Computed values

| crystal | symmetry | method | result |
|---|---|---|---|
| monoclinic Cd<sub>2</sub>Al<sub>3</sub>GaSe<sub>8</sub> | C2 | PBEsol | cell volume 707.7 Å³; number of formula units Z 2; volume per atom 25.28 Å³ |
| monoclinic NiB<sub>2</sub>O<sub>4</sub> | C2/c | r2SCAN+U | cell volume (28 atoms) 230.4 Å³ |
| AlSiCN | Pmn21 | r2SCAN+rVV10 | cell volume 82.88 Å³; number of formula units Z 2 |
| tetragonal Zr<sub>4</sub>In<sub>5</sub> | I4/mmm | r²SCAN | cell volume (18 atoms) 403.6 Å³ |
| ZrHfBrCl5 | Cm | rev-vdW-DF2 | cell volume (16 atoms) 424.9 Å³ |
| chalcopyrite CuAlS<sub>2</sub> | - | HSE06 | cell volume (Z = 4) 298.8 Å³ |
| MgRhF6 | R-3 | r²SCAN | cell volume (hexagonal axes, Z = 3) 289.3 Å³ |
| hexagonal Ca<sub>5</sub>As<sub>3</sub>H | P6<sub>3</sub>/mcm | r²SCAN | cell volume (18 atoms) 410.6 Å³ |
| orthorhombic Ba<sub>3</sub>MgGa<sub>4</sub> | Pmmn | r²SCAN | cell volume 497.8 Å³; number of atoms in the cell 16 |
| triclinic Cu<sub>2</sub>TiO<sub>4</sub> | P-1 | r²SCAN | cell volume (Z = 1) 82.04 Å³ |
| tetragonal Au<sub>4</sub>Ni | I4/mmm | EAM (force field) | cell volume (Z = 2) 158.2 Å³ |
| trigonal TiMoC | P3m1 | PBE | cell volume 37.92 Å³; number of atoms in the cell 3 |
| Mg2ZnAs2 | P3m1 | r2SCAN+rVV10 | cell volume 99.10 Å³; number of atoms in the cell 5 |
| cubic MnCr<sub>2</sub>Se<sub>4</sub> | Fd-3m | r²SCAN | cell volume (56 atoms) 1211 Å³ |
| monoclinic NaAlSe<sub>2</sub>S | Cm | WC | cell volume (10 atoms) 232.0 Å³ |
| trigonal Ru<sub>3</sub>Al<sub>2</sub>Co<sub>7</sub> | P3m1 | PET-OMat-S (machine-learned potential) | cell volume (Z = 1) 145.5 Å³ |
| orthorhombic Y<sub>11</sub>Mg<sub>9</sub>Ni<sub>4</sub> | Cmmm | r²SCAN | cell volume 1176 Å³; number of formula units Z 2 |
| trigonal Al<sub>4</sub>As<sub>3</sub>Bi | P3m1 | AM05 | cell volume (8 atoms) 200.4 Å³; volume per atom 25.05 Å³ |
| rhombohedral ScYN<sub>2</sub> | R3m | PBEsol | cell volume (hexagonal axes, Z = 3) 191.8 Å³ |
| monoclinic ordered In<sub>0.25</sub>Ga<sub>0.25</sub>Al<sub>0.5</sub>P<sub>0.75</sub>As<sub>0.25</sub> | Pm | PET-OMat-S+D3(BJ) (machine-learned potential) | cell volume (16 atoms) 353.2 Å³; volume per atom 22.07 Å³ |
| YCuPb | P63/mmc | HSE06 | cell volume 136.6 Å³; number of atoms in the cell 6 |
| orthorhombic Ag<sub>3</sub>TeSe<sub>4</sub> | Cmmm | r2SCAN+rVV10 | cell volume (16 atoms) 349.1 Å³ |
| rhombohedral Lu<sub>6</sub>CdSnO<sub>12</sub> | R3 | r²SCAN | cell volume (hexagonal axes, 60 atoms) 801.6 Å³; volume per atom 13.36 Å³ |
| tetragonal MnNi<sub>9</sub>Ga<sub>2</sub> | P4/mmm | r²SCAN | cell volume (Z = 1) 133.3 Å³ |